Calculated properties

Compound & Space group & Method & Result \\
\hline
indium monoselenide (InSe) & Cmcm & HSE06+D3 & conventional cell volume (Z = 8) 484.6 Å³ \\
Sn2InAuZn2Te8 & P-4 & r2SCAN & conventional cell volume (14 atoms) 472.9 Å³ \\
AlB2-type scandium diboride & - & PBEsol & conventional cell volume (Z = 1) 29.57 Å³; volume per atom 9.855 Å³ \\
Sr5GeP2 & C2 & r2SCAN & conventional cell volume (Z = 4) 1037 Å³ \\
Pt3Cu6Au & P21/m & r2SCAN & conventional cell volume (20 atoms) 266.2 Å³ \\
wurtzite gallium nitride & - & PBE+D3 & conventional cell volume (Z = 2) 47.90 Å³ \\
CdMg3S4 & C2/m & r2SCAN & conventional cell volume 292.5 Å³; number of formula units Z 2 \\
yttrium orthoaluminate perovskite & - & HSE06 & conventional cell volume (Z = 4) 202.5 Å³ \\
Ca6Sb3P & P21/c & r2SCAN+rVV10 & conventional cell volume 653.6 Å³; number of formula units Z 2 \\
BaNi2SbAs & I4mm & r2SCAN & conventional cell volume (10 atoms) 219.1 Å³ \\
LiRbSO & P3m1 & revTPSS & conventional cell volume 185.9 Å³; number of atoms in the cell 8 \\
Al3PAsSb & P3m1 & PBE & conventional cell volume 148.2 Å³; number of atoms in the cell 6; volume per atom 24.69 Å³ \\
PtRh4Sr2B4 & Fmmm & r2SCAN & conventional cell volume (Z = 4) 632.7 Å³ \\
C3GeSi6 & R3m & PBEsol & conventional cell volume (hexagonal axes) 414.8 Å³; number of formula units Z 3 \\
CrAl2CoO6 & R3 & r2SCAN+U & conventional cell volume (hexagonal axes) 265.8 Å³; number of atoms in the cell 30 \\
lithium bifluoride (LiHF2) & R-3m & r2SCAN & conventional cell volume (hexagonal axes, Z = 3) 98.03 Å³; volume per atom 8.169 Å³ \\
Sn2SiGe5C2 & Cm & PET-OMAD-S (machine-learned potential) & conventional cell volume 385.8 Å³; number of atoms in the cell 20 \\
HfSnS3 & Pnma & r2SCAN+rVV10 & conventional cell volume 584.8 Å³; number of formula units Z 4 \\
Ba2NaBrO6 & Fm-3m & r2SCAN & conventional cell volume 549.2 Å³; number of formula units Z 4 \\
Y6CTe3S2 & C2/m & r2SCAN & conventional cell volume (Z = 2) 581.5 Å³ \\
C12H18O2 & P-1 & r2SCAN+rVV10 & conventional cell volume (Z = 2) 482.6 Å³; volume per atom 7.540 Å³ \\
V6RuTl & Pm-3 & r2SCAN & conventional cell volume 114.0 Å³; number of formula units Z 1; volume per atom 14.25 Å³ \\
AgNi & R-3m & r2SCAN & conventional cell volume (hexagonal axes, 6 atoms) 83.61 Å³ \\
Bi4Ta3 & I4/mmm & PBEsol & conventional cell volume (Z = 2) 350.4 Å³; volume per atom 25.03 Å³ \\
RuTa8 & I4/mmm & PBEsol & conventional cell volume (Z = 2) 307.7 Å³ \\
FeNi & P4/mmm & SevenNet-l3i5 (machine-learned potential) & conventional cell volume 61.41 Å³; number of atoms in the cell 6; volume per atom 10.23 Å³ \\
VZrSi & P4/nmm & r2SCAN & conventional cell volume 97.87 Å³; number of formula units Z 2 \\
Ag2KRbCl6 & P-1 & r2SCAN & conventional cell volume 286.1 Å³; number of formula units Z 1 \\
PbZnLiNaSe4 & Pc & HSE06 & conventional cell volume 447.6 Å³; number of formula units Z 2 \\
titanium monosilicide (TiSi) & Cmmm & LAK & conventional cell volume 58.99 Å³; number of atoms in the cell 4 \\
Mg4S2SeTe & P3m1 & PBE & conventional cell volume (8 atoms) 212.6 Å³ \\
CoMo2Nb3 & P4/mmm & PBEsol & conventional cell volume (6 atoms) 93.17 Å³ \\